{"compound": "SnO2", "space_group": "C2/m", "method": "rigid-ion Morse (force field)", "volume of the conventional unit cell [Å³]": 247.3, "number of atoms in the cell": 18}
{"compound": "Mg2Ni10AsP3", "space_group": "C2", "method": "r2SCAN meta-GGA", "volume of the conventional unit cell [Å³]": 395.3, "number of atoms in the cell": 32, "volume per atom [Å³]": 12.35}
{"compound": "PbNd2Si2S8", "space_group": "Cc", "method": "r2SCAN meta-GGA", "volume of the conventional unit cell [Å³]": 1256, "number of atoms in the cell": 52}
{"compound": "SrYFe2O5", "space_group": "P4/mmm", "method": "HSE06 hybrid DFT", "volume of the conventional unit cell [Å³]": 111.5, "number of formula units Z": 1}